compound & symmetry & method & remark & result \\
\hline
C₁₂H₃₆Cl₁₂O₆S₆Tc₃ & #2 & r2SCAN+rVV10 & - & conventional cell volume 987.8 Å³; number of atoms in the cell 75; volume per atom 13.17 Å³ \\
Zn2SnO4 & Cmmm & rigid-ion Morse (force field) & - & conventional cell volume 162.6 Å³; number of formula units Z 2 \\
FeAu₇ & #225 & HSE & not the ground state & conventional cell volume 550.8 Å³; number of formula units Z 4 \\
Mg₂HgS₃ & #43 & r²SCAN & - & conventional cell volume 2267 Å³; number of atoms in the cell 96 \\
TiVC & #31 & r²SCAN & - & conventional cell volume 71.97 Å³; number of formula units Z 2 \\
RbNaCa₂I₆ & #146 & r2SCAN+rVV10 & - & conventional cell volume (hexagonal axes) 1253 Å³; number of atoms in the cell 30; volume per atom 41.78 Å³ \\
Ruddlesden–Popper Sr3Ti2O7 & I4/mmm & AM05 & - & conventional cell volume 308.7 Å³; number of atoms in the cell 24; volume per atom 12.86 Å³ \\
CdZn₃Se₄ & #215 & GGA-PBEsol & - & conventional cell volume 189.6 Å³; number of formula units Z 1; volume per atom 23.69 Å³ \\
BaVN₂ & #129 & r²SCAN & - & conventional cell volume (8 atoms) 123.4 Å³ \\
PtNiCuAl3 & P3m1 & MACE-MPA-0 (machine-learned potential) & - & conventional cell volume (Z = 1) 79.36 Å³ \\
Cu₃Re₄O₁₂ & #204 & r²SCAN & - & conventional cell volume 405.8 Å³; number of atoms in the cell 38 \\
NaCaVF5 & C2/m & r²SCAN & - & conventional cell volume (Z = 4) 443.8 Å³ \\